First-principles data

InAl2As2P (P3m1) by MS2 → volume of the conventional unit cell (Z = 1) 142.1 Å³
Sc2Rh4SnGe (P4/nmm) by hybrid DFT (HSE06) → unit cell volume 247.8 Å³, number of formula units Z 2
Rb2Ge2Se5 (C2/c) by r2SCAN+rVV10 → unit cell volume 2311 Å³, number of formula units Z 8, volume per atom 32.10 Å³
Rh8Al5Ga3 (P1) by DFT-PBEsol → volume of the conventional unit cell (16 atoms) 219.4 Å³
Ca6SnO8 (Fm-3m) by PET-OMat-S+D3(BJ) (machine-learned potential) → conventional cell volume (60 atoms) 865.3 Å³, volume per atom 14.42 Å³
YRuIrGa2 (I-4m2) by r2SCAN+SOC → conventional cell volume 178.0 Å³, number of formula units Z 2, volume per atom 17.80 Å³
TaMnNiAl (F-43m) by RPBE → cell volume V (Z = 4) 218.4 Å³, volume per atom 13.65 Å³
HfZr2SnS8 (Cm) by r2SCAN+D3(BJ) → unit-cell volume (Z = 2) 546.2 Å³, volume per atom 22.76 Å³
ZrNb2AlB8 (P6/mmm) by DFT (r2SCAN) → volume of the conventional unit cell 112.0 Å³, number of formula units Z 1
Xe (P63/mmc) by rVV10 → volume of the conventional unit cell (2 atoms) 108.8 Å³
K2CuIn3Se6 (C2/c) by DFT-PBEsol → cell volume V (Z = 8) 2769 Å³, volume per atom 28.84 Å³
K2Cu2SeS (Amm2) by r2SCAN+rVV10 → unit cell volume 332.3 Å³, number of formula units Z 2, volume per atom 27.69 Å³
LaRh2Cu4 (I4/mmm) by hybrid DFT (HSE06) → unit cell volume (14 atoms) 215.2 Å³, volume per atom 15.37 Å³
La3Ga2 (I4/mmm) by DFT (r2SCAN) → unit cell volume 283.9 Å³, number of formula units Z 2
Po2Te (C2/m) by DFT (r2SCAN) → volume of the unit cell 670.7 Å³, number of formula units Z 6
Mg3Au2In (P4/mmm) by PET-MAD-S 1.6 (machine-learned potential) → unit cell volume 115.3 Å³, number of formula units Z 1, volume per atom 19.22 Å³
CoNiCuIn (Pmmm) by DFT (r2SCAN) → volume of the conventional unit cell (4 atoms) 53.25 Å³
ScPd6Ge2 (P-62m) by DFT (r2SCAN) → volume of the conventional unit cell 138.9 Å³, number of atoms in the cell 9
AgSb3 (P4/mmm) by HSEsol+SOC → unit cell volume (Z = 1) 96.69 Å³
1T-SnS2 by r2SCAN+D3(BJ)-ATM → unit-cell volume 69.73 Å³, number of formula units Z 1, volume per atom 23.24 Å³
Pt (Fm-3m) by vdW-DF3-opt1 → unit cell volume 60.83 Å³, number of atoms in the cell 4
Ga2AlP2Sb (P3m1) by PET-OMAD-S (machine-learned potential) → unit cell volume (Z = 1) 136.5 Å³, volume per atom 22.75 Å³
SrCa2SnBr8 (P2/m) by r2SCAN+rVV10 → unit cell volume (Z = 1) 407.0 Å³, volume per atom 33.92 Å³
MgCd3 (R-3m) by DFT (r2SCAN) → cell volume (hexagonal axes, 12 atoms) 260.5 Å³